Computed values

r2SCAN+rVV10 shifted to the HSE06 gap predicts that C10H8Cl3NOS (space group P-1) has a n (λ = 589 nm, E at 31° to c) of 1.65, an index of refraction at 589 nm along a principal axis tilted 5° from a of 1.87 and a refractive index at 589 nm in a direction 45° from the b axis of 1.91.
r2SCAN shifted to the HSE06 gap gives titanite-type CaO5Si2 an index of refraction at 589 nm along a principal axis tilted 22° from a of 1.72, a n (λ = 589 nm, E at 46° to c) of 1.73 and a refractive index at 589 nm for light polarized along b of 1.76.
r2SCAN+rVV10 shifted to the HSE06 gap predicts that K3AsSe4 (space group Pnma) has an index of refraction along a at a wavelength of 589 nm of 2.53, a refractive index at 589 nm for light polarized along b of 2.50 and a refractive index at 589 nm for light polarized along c of 2.27.
r2SCAN+rVV10 shifted to the HSE06 gap predicts that cesium tetrabromothallate(III) (space group P2_12_12_1) has an index of refraction along a at a wavelength of 589 nm of 2.06, a refractive index at 589 nm for light polarized along b of 2.05 and a refractive index at 589 nm for light polarized along c of 2.08.
r2SCAN shifted to the HSE06 gap gives IrPTe (space group Pca2_1) an index of refraction along a at a wavelength of 589 nm of 4.55, a refractive index at 589 nm for light polarized along b of 5.02 and a refractive index at 589 nm for light polarized along c of 4.45.
r2SCAN shifted to the HSE06 gap gives AcBeF6K (space group P2_1/m) a refractive index at 589 nm for light polarized almost perpendicular to the bc plane of 1.45, a n (λ = 589 nm, E at 8° to c) of 1.46 and a refractive index at 589 nm for light polarized along b of 1.46.
r2SCAN shifted to the HSE06 gap predicts that La3Re2O10 (space group C2/m) has a n (λ = 589 nm, E at 39° to c) of 2.47, a refractive index at 589 nm in a direction 11° from the b axis of 2.01 and an index of refraction at 589 nm along a principal axis tilted 18° from a of 2.23.
r2SCAN+rVV10 shifted to the HSE06 gap gives C27H33N3O5 (space group P1) an index of refraction at 589 nm along a principal axis tilted 42° from a of 1.61, a n (λ = 589 nm, E at 19° to c) of 1.76 and a refractive index at 589 nm in a direction 35° from the b axis of 1.91.